compound	space group	theory	CV at 50 K [J/(mol K)]	CV at 100 K [J/(mol K)]	CV at 200 K [J/(mol K)]	CV at 298 K [J/(mol K)]	CV at 600 K [J/(mol K)]	CV at 1000 K [J/(mol K)]	expt.
ZnSiP	#12	r²SCAN	16.2	33.3	55.2	64.5	72.0	73.8	-
CaAg2MgF6	#14	r²SCAN	64	127	195	221	242	247	-
gamma-Fe2WO6	-	r²SCAN+U	18.9	60.3	130.5	168.3	207.0	217.8	-
YF3	#176	r²SCAN	9.2	34.8	70.8	84.8	95.6	98.4	YF3 (Pnma): heat capacity = 95.2 J/(mol K)
CuMnTeO6	#102	r²SCAN+U	15.3	56.7	127.8	167.4	207.0	217.8	-
TmAsS	#62	r²SCAN	21.0	46.2	64.8	69.9	73.5	74.4	-
Ca3TeO6	#148	r²SCAN	29	82	155	193	232	243	-
CoAs2O4	#84	r²SCAN+U	25.9	61.6	109.9	135.8	162.4	170.1	-
chalcopyrite CdGeP2	#122	r²SCAN	26.0	50.0	78.4	88.8	96.8	98.8	-
CdBeSe2	#8	r²SCAN	30.0	56.4	80.0	89.2	96.8	98.8	-
InAlN2	#26	r²SCAN	9.2	24.4	50.8	69.2	90.0	96.0	-
MnTe6O13	#148	r²SCAN+U	88	196	328	396	466	486	-
arsenopyrite-type IrN2	-	r²SCAN	3.6	13.8	30.6	44.7	64.2	70.5	-
Ca(NH3)2(BH4)2	Pbcn	r²SCAN+rVV10	36	95	165	203	287	355	-
RbTaWO6	#46	r²SCAN	45.9	85.5	141.3	171.9	207.0	217.8	-
ZnO	#186	r²SCAN	8.0	18.0	32.2	39.8	47.0	48.8	ZnO (hexagonal, P63mc): heat capacity = 40.2 J/(mol K) (single crystal)
zinc-blende InSb	#216	r²SCAN+rVV10	23.0	38.4	46.4	48.2	49.4	49.8	heat capacity = 49.6 J/(mol K) (300 K, listed as cv)
RuSn2	I4/mcm	r²SCAN	30.6	56.7	69.3	72.3	74.1	74.7	-
Ba2Mg17	#166	r²SCAN	131	306	418	448	467	471	-
DyFeO3	#62	r²SCAN+U	15.0	40.0	79.5	99.0	117.0	122.0	-
LaRu3B2	P6/mmm	r²SCAN	34.8	73.2	111.6	128.4	143.4	147.6	-
Cs4SrI6	#167	r²SCAN+rVV10	212	255	270	272	274	274	-
CaLa2VO6	#14	r²SCAN+U	35	89	167	203	236	244	-
FeAuF6	#148	r²SCAN+U	36.8	87.2	145.6	170.4	191.2	196.8	-